cubic HfW2(110)/orthorhombic FeP2(010) stack by r2SCAN+rVV10 with HSE06 band edges (remark: this method failed a lab check: a barrier's change between two metals on one substrate) → Φ_Bn 0.34 eV, Φ_Bp 1.27 eV
NbCoIrZn (F-43m, no. 216) by r²SCAN (remark: metallic, and in good metals electrons carry most of the heat) → B/G 2.85, longitudinal acoustic velocity 5.16 km/s, sound velocity v_T (shear mode) 2.52 km/s, mean sound speed 2.83 km/s, θ_Debye 348 K, κ_min 0.97 W/(m·K)
Ca2PtO4(100) surface (Pbam, no. 55), 8.6 Å thin film by vdW-DF-C09 → calculated minimum direct band gap 0.577 eV
Na3VOS3 (Cmc21) by r²SCAN → conduction-band Fröhlich electron–phonon coupling constant 5.71, hole Fröhlich coupling constant 5.23, binding energy of the hole polaron 175 meV, m* (hole polaron) 15 m0, mean longitudinal optical phonon energy 31 meV
chalcopyrite copper gallium diselenide (I-42d, no. 122), electrons in the conduction band by r2SCAN + spin-orbit coupling (remark: The undoped crystal's own electrons and holes change the coefficient by 10 μV/K or more up to 10¹⁸ per cm³ at 900 K, and the second set's often at heavier doping and lower temperature too. Those values hang on the gap, and on giving electrons and holes the same relaxation time. r2SCAN usually makes a gap too narrow. HSE06 gives these bands a gap of 1.30 eV) → Seebeck coefficient (1e+18 cm⁻³ doping, 600 K) -275 uV/K, Seebeck coefficient (1e+19 cm⁻³ doping, 600 K) -116 uV/K
C16H12O4Sn (P-421c, no. 114) by r2SCAN+rVV10 → convex hull distance ΔE_hull 417 meV per atom, cohesion energy 5.07 eV per atom, density 1.79 g/cm³, formation energy per atom including spin-orbit coupling -0.032 eV per atom
Pb3SSeTe (P3m1) by GGA-PBEsol → density 8.204 g/cm³, ⟨d_NN⟩ 3.037 angstrom, length of lattice vector a 4.347 angstrom, lattice constant c 10.64 angstrom, mean distance between the Pb site and its first-shell neighbors 3.078 angstrom
CsPmMnBr6 (P312, no. 149) by r2SCAN+U+rVV10 shifted to the HSE06 gap → long-wavelength refractive index 1.74, electronic part of the relative permittivity (ε_el) 3.04, n at 589 nm 1.78, long-wavelength Δn 0.016, Δn at 589 nm 0.019, V-number 29
C6H14N2O9 (C2/c, no. 15) by r2SCAN+rVV10 → convex hull distance ΔE_hull 101 meV per atom, cohesion energy 4.48 eV per atom, density 1.59 g/cm³
melt-quenched amorphous As33S24Se43 by r2SCAN with HSE06's shift (remark: a learned potential made the glass) → refractive index n at λ = 1550 nm 2.646
TlAsF4 (C2, no. 5) by r²SCAN → enthalpy of formation -2.16 eV per atom
SrY2Si3O10 (P-1, no. 2) by r²SCAN → avg. Bader vol. (Sr) 16.4 Å3, avg. Bader vol. (Y) 12.6 Å3, avg. Bader vol. (Si) 2.8 Å3, avg. Bader vol. (O) 15.6 Å3